Calculated properties

With r2SCAN, we obtain for a (10-10) slab of HfRhGa (P-62m, #189) (Ga termination above Rh) a work function of 4.74 eV.
Calculations on a (0001) slab of Tl2Zr8N7 (P-3m1, #164) with r2SCAN+rVV10 yield a surface energy of 0.59 J/m².